Computed values

We ran r2SCAN+rVV10 on AgTeSe₂ in Pmn2₁, no. 31 and found that its shortest Te–Se bond length is 2.47 Å and its shortest Ag–Se bond length is 2.56 Å. We ran HSE on TiRuW₂N₄ (titanium ruthenium tungsten nitride) in Amm2, no. 38 and found that its volume per atom is 10 Å³ per atom. When the Ti-V-Cu compound Ti₂V₃Cu in R-3m, no. 166 is calculated with SevenNet-0 (machine-learned potential) (remark: without LO-TO splitting), the maximum zone-center phonon frequency (no LO-TO splitting) is 323 1/cm. When the Se vacancy (V(Se)) in Cu₃NbSe₂S₂ in Cmm2, no. 35 (optimal growth conditions for forming the defect) is calculated with r2SCAN with HSE06 band edges, the formation energy ΔEf with the Fermi level at the center of the bandgap is 3.24 eV. When an In antisite on the Se site (In(Se)) in chalcopyrite copper indium diselenide in I-42d, no. 122 (optimal growth conditions for forming the defect) is calculated with r2SCAN with HSE06 band edges, the defect formation energy of the +1 charge state for EF at the valence band edge is 1.38 eV and the defect formation energy of the 0 charge state for EF at the valence band edge is 2.13 eV. When the La-Ni-Pd-Cu compound LaNiPdCu in Pmma, no. 51 is calculated with r2SCAN+rVV10, the net magnetic moment μ is 0.0 μB/atom. When ordered NaMg₀.₅Zn₀.₅As in P-4m2, no. 115 is calculated with GGA-PBEsol, the volume per atom is 21 Å³ per atom. When Mg₂MnWO₆ (magnesium manganese tungsten oxide) in R3, no. 146 (at 300 kelvin) is calculated with r2SCAN+U, the heat-carrier mean free path (median) is 49 nm, the median group velocity of heat-carrying phonons is 3.4 km s⁻¹ and the median lifetime of the phonons responsible for heat conduction is 12 ps. When the Ti-Mn-Ga compound Ti₄Mn₃Ga in P4/mmm, no. 123 is calculated with r²SCAN, the T_Curie is 612 K, the magnetic ordering temperature in the mean-field approximation is 1030 K and the ΘCW is 1020 K. When Cs₂K₂Au₂O (cesium potassium gold oxide) in C2/m, no. 12 is calculated with r2SCAN shifted to the HSE06 gap, the refractive index nearly perpendicular to (100) at a wavelength of 589 nm is 2.27, the refractive index nb at 589 nm is 2.46 and the n (λ = 589 nm, E at 5° to c) is 2.48. When a neutral Te vacancy in Ge8Te7Se in R3m (site 9b at 0.17 0.83 0.6, Te-rich) is calculated with r2SCAN+rVV10, the net moment change is 0.0 μ_B. When Bi2B9S9 in P-3m1 is calculated with r2SCAN+rVV10, the formation energy per atom is -0.4 eV/atom. When Sc₆Lu₂InS₃ (scandium lutetium indium sulfide) in C2/m, no. 12 is calculated with GGA-PBEsol, the theoretical energy band gap is 0.0 eV. We ran r²SCAN on the Os-Ga compound OsGa₃ in P4₂/mnm, no. 136 and found that its lattice vibrational free energy at 50 K is 30 meV/atom, its lattice vibrational free energy at 100 K is 26 meV/atom, its lattice vibrational free energy at 200 K is 7 meV/atom, its lattice vibrational free energy at 298 K is -23 meV/atom, its lattice vibrational free energy at 600 K is -159 meV/atom and its lattice vibrational free energy at 1000 K is -399 meV/atom. When electrons in PbZrO4 in I41/a is calculated with HSE06 + SOC, the highest power factor normalised by the relaxation time at 300 K is 2.7 ×10¹⁰ W/(m K² s), the highest power factor normalised by the relaxation time at 600 K is 7.3 ×10¹⁰ W/(m K² s) and the highest power factor normalised by the relaxation time at 900 K is 16 ×10¹⁰ W/(m K² s). We ran r²SCAN on Cs₅IrO₆ (cesium iridium oxide) in C2/m, no. 12 and found that its magnetic moment at the Ir site is 0.76 μ_B.